* interface of In0.1875Al0.8125As0.625P0.375 with In0.25Al0.75As, strained to Al0.375Ga0.625As (001): HSE06 + SOC barrier height for electrons going from In0.1875Al0.8125As0.625P0.375 to In0.25Al0.75As 0.045 eV, barrier height for holes going from In0.1875Al0.8125As0.625P0.375 to In0.25Al0.75As -0.266 eV, computed band gap Eg of In0.1875Al0.8125As0.625P0.375 2.020 eV, computed band gap Eg of In0.25Al0.75As 1.799 eV
* orthorhombic CsUWO6 (space group Imma, No. 74): r2SCAN+U computed smallest direct band-gap energy Eg,dir 1.53 eV, computed band gap including spin-orbit coupling 1.28 eV
* cubic Ca6TaO8 (space group Fm-3m, No. 225), (100) surface, outermost layer Ca2TaO4, subsurface O and, on the other side, outermost layer O, subsurface Ca4O2: r2SCAN meta-GGA average surface energy 0.66 J m-2, mean direction-averaged surface stress (tensile positive) 1.8 N/m
* PbO (space group Pmn21), at 300 K: r2SCAN+rVV10 κ-weighted median phonon group velocity for transport along the least conductive direction 1.0 km/s, median lifetime of heat-carrying phonons along the direction of lowest thermal conductivity 51 ps
* cubic barium zirconium oxide (space group Pm-3m, No. 221): DFT (PBE) (remark: of the electrons alone, at long wavelengths) refractive index (RI) 2.21, n_max − n_min 0.000
* monoclinic Fe2Pd8Al (space group C2/m, No. 12): MACE-MPA-0 (machine-learned potential) wavenumber of the lowest-lying optical phonon at the Brillouin zone centre (negative if imaginary) 67.58 cm^-1
* tetragonal MnFe2ZnN (space group P4/mmm, No. 123), (110)-plane biaxial strain: +2%: r2SCAN meta-GGA volume 12 Å³/atom
* ZnSe0.625Te0.375/MgSe on InP(001): HSE06 + SOC barrier height for electrons going from ZnSe0.625Te0.375 to MgSe 0.269 eV, barrier height for holes going from ZnSe0.625Te0.375 to MgSe 1.416 eV, computed band gap Eg of ZnSe0.625Te0.375 1.838 eV, computed band gap Eg of MgSe 3.524 eV
* monoclinic ZrO2 (space group P21/c), Nb on Zr's site next to a vacancy of O: HSE06 hybrid DFT (remark: another spin is within 0.1 eV) net spin moment at charge -3 0 μ_B
* orthorhombic NbIrS4 (space group Pmn2_1, No. 31): r2SCAN+rVV10 shifted to the HSE06 gap computed onset energy in excess of the band gap Eg 0.07 eV, direct absorption onset at α = 10 μm⁻¹ 1.33 eV, absorption coefficient at 589 nm from direct transitions 6.8 per μm, ideal PCE at 0.5 μm absorber thickness (direct transitions only) 27.4 %
* monoclinic Sr3CaPu2N6 (space group C2/m, No. 12): r2SCAN meta-GGA effective density of states in the valence band at 300 K 1.5e+19 cm⁻³, E(VB) − E(VB−1) in the spin channel of the valence-band maximum 0.33 eV, absolute energy difference between the majority- and minority-spin VBMs 0.49 eV
* Mo(110)/cubic CuI(110) interface: r2SCAN+rVV10 with HSE06 band edges (remark: this method failed a lab check: a barrier's change between two metals on one substrate) φBn 0.909 eV, φBp 1.65 eV
* MnFe3Si4 (space group R3): r2SCAN meta-GGA largest site-resolved magnetic moment 2.23 μ_B, saturation magnetization 0.68 T, unsigned degree of spin polarisation at EF 80 %, lowest energy among non-FM spin configurations, referenced to FM 12 meV per magnetic atom
* Cu2Au5Al (space group Pbam): r2SCAN meta-GGA compression modulus 152 GPa
* monoclinic Ti2Ni3Pt4 (space group C2/m, No. 12): r2SCAN meta-GGA (remark: metallic, and in good metals electrons carry most of the heat) K/G 2.47, longitudinal sound velocity vL 4.99 km/s, speed of sound (transverse waves) 2.56 km/s, average sound velocity 2.87 km/s, Debye temperature θD 357 K, minimum phonon thermal conductivity 0.98 W/m·K
* tetragonal Co4PdSi5 (space group P4/m, No. 83): HISS (remark: doubtful) volume 11 Å³/atom
* rhombohedral CsGdTe2 (space group R-3m, No. 166): r2SCAN+rVV10 occupied Te 5s band center relative to the valence band maximum -10.08 eV, Te 5p PDOS per atom integrated over occupied states 4.8, occupied Te 5p band center relative to the valence band maximum -1.52 eV
* monoclinic platinic sulfate (Pt(SO4)2) (space group C2/m, No. 12), at 600 kelvin: r2SCAN+rVV10 CV per unit volume 2.75 MJ/(m³ K)
* orthorhombic red copper oxide (Cu2O) (space group Cmcm, No. 63), p-type carriers: HSE06 + SOC Seebeck coefficient S at T = 300 K and doping concentration 1e+18 cm⁻³ 665 μV K⁻¹, Seebeck coefficient S at T = 300 K and doping concentration 1e+19 cm⁻³ 468 μV K⁻¹, Seebeck coefficient S at T = 300 K and doping concentration 1e+20 cm⁻³ 278 μV K⁻¹, Seebeck coefficient S at T = 300 K and doping concentration 1e+21 cm⁻³ 127 μV K⁻¹
* 3C-carborundum (space group F-43m, No. 216), Co_C center: r2SCAN with HSE06 band edges (remark: further charges may be stable) zero-phonon line for electron capture in charge state +2 1.66 eV, dFC (electron capture, initial charge state +2) 0.37 eV, mean energy of the phonons coupled to electron capture by a center of charge +2 73 meV, lower-bound estimate of the Huang–Rhys parameter S for electron trapping in charge state +2 5.0, classical energy barrier to non-radiative electron capture by the defect in charge state +2 1.14 eV, PL peak position for radiative electron capture by the +2 charge state 1.29 eV
* trigonal V10In6C (space group P-31m, No. 162): r2SCAN meta-GGA formation enthalpy 0.0 eV per atom
* orthorhombic TiCo4Ga3 (space group Pmmm, No. 47), lattice fixed to that of MnCo4Ga3: DFT (PBEsol) magnetic moment 0.1 μ_B/atom
* monoclinic Sr3NiIn3 (space group C2/m, No. 12): r2SCAN meta-GGA DOS(EF) 0.58 per eV per atom
* triclinic AuSbS2 (space group P-1, No. 2): r2SCAN meta-GGA average ε∞ 7.713, zero-frequency electronic refractive index (directional average) 2.777
* tetragonal SrIrCuGe2 (space group I-4m2, No. 119): r2SCAN meta-GGA magnitude of the Cu quadrupole coupling constant 15.2 MHz, highest-frequency Cu NQR line 7.62 MHz, Vzz at the Ge nucleus -7.60 ×10²¹ V/m², quadrupole asymmetry parameter for germanium 0.83, magnitude of the Ge quadrupole coupling constant 36.0 MHz, highest-frequency Ge NQR line 5.66 MHz
* monoclinic Ba3PdIn2 (space group C2/c, No. 15): r2SCAN meta-GGA magnitude of the In quadrupole coupling constant 177 MHz, highest-frequency In NQR line 29.3 MHz
* Pd2Si(10-10) deposited on Li2S(110): r2SCAN+rVV10 (remark: this method failed a lab check: work of separation) work of separation 0.90 J m-2
* Rb4OF2 (space group Pbam): HSE06 hybrid DFT computed smallest direct band-gap energy Eg,dir 3.09 eV, computed band gap including spin-orbit coupling 2.96 eV
* Mg2(PO4)Cl (space group Pna21), holes: r2SCAN + SOC (remark: The holes are so heavy that they may hop rather than move in bands, which the calculation assumes) Seebeck coefficient S at T = 300 K and doping concentration 1e+18 cm⁻³ 826 μV K⁻¹, Seebeck coefficient S at T = 300 K and doping concentration 1e+19 cm⁻³ 628 μV K⁻¹, Seebeck coefficient S at T = 300 K and doping concentration 1e+20 cm⁻³ 429 μV K⁻¹, Seebeck coefficient S at T = 300 K and doping concentration 1e+21 cm⁻³ 230 μV K⁻¹
* triclinic C24H18N4O6PdS2 (space group P-1, No. 2): r2SCAN+rVV10 minimum hydrogen–carbon bond distance d_min 1.08 angstrom, minimum carbon–oxygen bond distance d_min 1.23 angstrom, minimum nitrogen–carbon bond distance d_min 1.34 angstrom, shortest C–C distance 1.38 angstrom, minimum oxygen–sulfur bond distance d_min 1.44 angstrom, minimum nitrogen–palladium bond distance d_min 2.01 angstrom
* monoclinic Pd6PtAu (space group C2/m, No. 12): r2SCAN + SOC magnetocrystalline anisotropy energy per unit volume 2.14 MJ/m³, magnetic hardness parameter 6.54, theoretical maximum energy product 13 kJ/m³, spin magnetization μ₀M 0.25 T
* tetragonal ScZrTaO6 (space group P4_2nm, No. 102), p-type carriers: r2SCAN + SOC Seebeck coefficient S at T = 300 K and doping concentration 1e+18 cm⁻³ 582 μV K⁻¹, Seebeck coefficient S at T = 300 K and doping concentration 1e+19 cm⁻³ 384 μV K⁻¹, Seebeck coefficient S at T = 300 K and doping concentration 1e+20 cm⁻³ 195 μV K⁻¹, Seebeck coefficient S at T = 300 K and doping concentration 1e+21 cm⁻³ 56 μV K⁻¹